Calculated properties

Compound & Space group & Method & Result \\
\hline
Pd2AgAu & R3m & r²SCAN & number of electrons in occupied 4d states per Pd atom 9.4; DOS-weighted average of E − E$_{F}$ over occupied Pd 4d states -2.13 eV; number of electrons in occupied 4d states per Ag atom 9.9; DOS-weighted average of E − E$_{F}$ over occupied Ag 4d states -4.46 eV; number of electrons in occupied 5d states per Au atom 9.7; DOS-weighted average of E − E$_{F}$ over occupied Au 5d states -4.22 eV \\
ZrNi$_{6}$Al & P4/mmm, tetragonal & r²SCAN & number of electrons in occupied 4d states per Zr atom 3.3; DOS-weighted average of E − E$_{F}$ over occupied Zr 4d states -3.09 eV; number of electrons in occupied 3d states per Ni atom 8.9; DOS-weighted average of E − E$_{F}$ over occupied Ni 3d states -1.96 eV; number of electrons in occupied 3p states per Al atom 2.5; DOS-weighted average of E − E$_{F}$ over occupied Al 3p states -4.27 eV \\
VPd$_{3}$Pt$_{2}$ & Cmmm, orthorhombic & r²SCAN & number of electrons in occupied 3d states per V atom 3.7; DOS-weighted average of E − E$_{F}$ over occupied V 3d states -2.15 eV; number of electrons in occupied 4d states per Pd atom 9.2; DOS-weighted average of E − E$_{F}$ over occupied Pd 4d states -3.14 eV; number of electrons in occupied 5d states per Pt atom 9.0; DOS-weighted average of E − E$_{F}$ over occupied Pt 5d states -3.27 eV \\
Sr3PbCl8 & I4/mmm & r2SCAN+rVV10 & number of electrons in occupied 6s states per Pb atom 2.0; barycentre of the filled part of the Pb 6s band referenced to the valence band edge E$_{v}$ -5.68 eV; number of electrons in occupied 6p states per Pb atom 1.2; number of electrons in occupied 3p states per Cl atom 5.7; barycentre of the filled part of the Cl 3p band referenced to the valence band edge E$_{v}$ -1.51 eV \\
BiSbTeO$_{6}$ & P$\bar{3}$1c, trigonal & r²SCAN & number of electrons in occupied 5p states per Sb atom 1.0; barycentre of the filled part of the Sb 5p band referenced to the valence band edge E$_{v}$ -6.15 eV; number of electrons in occupied 5s states per Te atom 1.7; barycentre of the filled part of the Te 5s band referenced to the valence band edge E$_{v}$ -9.11 eV; number of electrons in occupied 5p states per Te atom 1.7; barycentre of the filled part of the Te 5p band referenced to the valence band edge E$_{v}$ -6.18 eV \\
YSc$_{2}$Se$_{3}$ & Immm, orthorhombic & r²SCAN & number of electrons in occupied 4d states per Y atom 2.3; number of electrons in occupied 3d states per Sc atom 2.0; DOS-weighted average of E − E$_{F}$ over occupied Sc 3d states -3.10 eV; number of electrons in occupied 4p states per Se atom 4.7; DOS-weighted average of E − E$_{F}$ over occupied Se 4p states -5.27 eV \\
La$_{5}$In$_{2}$ & C2/c, monoclinic & r²SCAN & number of electrons in occupied 5d states per La atom 2.2; DOS-weighted average of E − E$_{F}$ over occupied La 5d states -1.05 eV; number of electrons in occupied 4f states per La atom 0.1; DOS-weighted average of E − E$_{F}$ over occupied La 4f states -0.71 eV; number of electrons in occupied 5s states per In atom 1.2; DOS-weighted average of E − E$_{F}$ over occupied In 5s states -5.25 eV \\
Cr$_{3}$GeN & Cmcm, orthorhombic & r²SCAN & number of electrons in occupied 3d states per Cr atom 4.9; DOS-weighted average of E − E$_{F}$ over occupied Cr 3d states -2.46 eV; number of electrons in occupied 4s states per Ge atom 1.4; DOS-weighted average of E − E$_{F}$ over occupied Ge 4s states -9.62 eV; number of electrons in occupied 4p states per Ge atom 3.1; DOS-weighted average of E − E$_{F}$ over occupied Ge 4p states -3.79 eV \\
La$_{3}$RhPt$_{2}$In$_{3}$ & P$\bar{6}$2m, hexagonal & r²SCAN & number of electrons in occupied 5d states per Pt atom 8.9; DOS-weighted average of E − E$_{F}$ over occupied Pt 5d states -3.29 eV; number of electrons in occupied 5s states per In atom 1.1; DOS-weighted average of E − E$_{F}$ over occupied In 5s states -5.63 eV; number of electrons in occupied 5p states per In atom 2.0; DOS-weighted average of E − E$_{F}$ over occupied In 5p states -2.37 eV \\
Sr$_{4}$CaAu$_{2}$O$_{8}$ & I4/mmm, tetragonal & r²SCAN & number of electrons in occupied 5d states per Au atom 8.8; barycentre of the filled part of the Au 5d band referenced to the valence band edge E$_{v}$ -4.40 eV; number of electrons in occupied 2p states per O atom 5.2; barycentre of the filled part of the O 2p band referenced to the valence band edge E$_{v}$ -2.07 eV \\
AuBa$_2$Te$_2$F$_2$ & P$\bar{4}$m2, #115 & r2SCAN+rVV10 & number of electrons in occupied 5p states per Ba atom 6.0; DOS-weighted average of E − E$_{F}$ over occupied Ba 5p states -12.72 eV; number of electrons in occupied 5d states per Au atom 9.7; DOS-weighted average of E − E$_{F}$ over occupied Au 5d states -4.32 eV; number of electrons in occupied 5s states per Te atom 1.9; DOS-weighted average of E − E$_{F}$ over occupied Te 5s states -10.76 eV \\
ZrTi$_{2}$Si & Cmcm, orthorhombic & r²SCAN & number of electrons in occupied 4d states per Zr atom 3.2; DOS-weighted average of E − E$_{F}$ over occupied Zr 4d states -1.34 eV; number of electrons in occupied 3d states per Ti atom 2.9; DOS-weighted average of E − E$_{F}$ over occupied Ti 3d states -1.14 eV; number of electrons in occupied 3p states per Si atom 3.2; DOS-weighted average of E − E$_{F}$ over occupied Si 3p states -2.71 eV \\